AgFeS2 (space group I-42d)
functional: PBE
volume of the conventional unit cell (16 atoms): 330.7 Å³